First-principles data

With r²SCAN+rVV10, we obtain for MgThI2Br4 (C2/m) a hole effective mass m_h* harmonically averaged over directions of 1.821 m_e.